Simulation summary

| Compound | Space group | Method | Remark | Result |
|---|---|---|---|---|
| YCo3GeB | P6/mmm | DFT (r2SCAN) | - | energy above hull 26 meV/atom; cohesive energy 5.15 eV/atom; states at Fermi level 0.32 per eV per atom; unenhanced Sommerfeld coefficient 4.56 mJ/(mol K²); density 7.77 g/cm³ |
| Fe₂NiSi | I4/mmm | DFT (r2SCAN) | - | energy above hull 31 meV/atom; cohesive energy 4.95 eV/atom; states at Fermi level 0.34 per eV per atom; unenhanced Sommerfeld coefficient 3.20 mJ/(mol K²); density 7.42 g/cm³ |
| SrYIrO₆ | P-31c | DFT (r2SCAN) | - | energy above hull 116 meV/atom; cohesive energy 5.41 eV/atom; states at Fermi level 0.50 per eV per atom; unenhanced Sommerfeld coefficient 10.71 mJ/(mol K²); density 5.69 g/cm³; formation energy with spin-orbit coupling -2.078 eV/atom |
| NiV2O6 | P-1 | harmonic phonons (r²SCAN+U, with PBEsol+U's Born charges) | - | ratio of the lowest phonon gap's upper edge to its lower (1 if there is no gap) by r2SCAN+U 1.01; zero-point energy by r2SCAN+U 76.7 meV per atom; vibrational entropy at 298 K by r2SCAN+U 151.2 J/(mol K); harmonic heat capacity at 298 K by r2SCAN+U 161.1 J/(mol K) |
| sudburyite (PdSb) | P6₃/mmc | a learned potential, harmonic, on a structure that the potential relaxed and DFT didn't | - | ratio of the lowest phonon gap's upper edge to its lower (1 if there is no gap) by a learned potential 1; zero-point energy by a learned potential 22.8 meV per atom; vibrational entropy at 298 K by a learned potential 81.6 J/(mol K) |
| MgIn2GeN4 | I-42m | DFT (r2SCAN) | - | vibrational entropy (50 K) 9.6 J/(mol K); vibrational entropy (100 K) 36.8 J/(mol K); vibrational entropy (200 K) 94.4 J/(mol K); vibrational entropy (298 K) 146.4 J/(mol K); vibrational entropy (600 K) 263.2 J/(mol K); vibrational entropy (1000 K) 360.0 J/(mol K) |
| non-crystalline Ta₀.₄₄Hf₀.₃₂Y₀.₂₄O₂.₁ | - | r²SCAN+rVV10 | a learned potential made the glass | vibrational entropy at 300 K 2.47 k_B per atom; zero-point energy 68.1 meV/atom |
| GdCo₃Pt₂ | P6/mmm | PBEsol+DMFT | - | electronic heat capacity coefficient γ 102.18 mJ/(mol K²) |
| Sc₇BCl₁₂ | R3 | DFT (r2SCAN) | - | vibrational entropy (50 K) 44 J/(mol K); vibrational entropy (100 K) 168 J/(mol K); vibrational entropy (200 K) 408 J/(mol K); vibrational entropy (298 K) 580 J/(mol K); vibrational entropy (600 K) 912 J/(mol K); vibrational entropy (1000 K) 1162 J/(mol K) |
| η-carbide Nb₃Cr₃C | - | DFT (r2SCAN) | - | isochoric heat capacity (50 K) 20.3 J/(mol K); isochoric heat capacity (100 K) 74.9 J/(mol K); isochoric heat capacity (200 K) 128.1 J/(mol K); isochoric heat capacity (298 K) 148.4 J/(mol K); isochoric heat capacity (600 K) 166.6 J/(mol K); isochoric heat capacity (1000 K) 171.5 J/(mol K) |
| La2Pd2Ga | P4/mbm | DFT (r2SCAN) | - | energy above hull 44 meV/atom; cohesive energy 4.61 eV/atom; states at Fermi level 0.64 per eV per atom; unenhanced Sommerfeld coefficient 7.60 mJ/(mol K²); density 7.84 g/cm³ |
| Rh₃Ge₂ | P-3m1 | PBEsol+DMFT | - | electronic heat capacity coefficient γ 3.615 mJ/(mol K²) |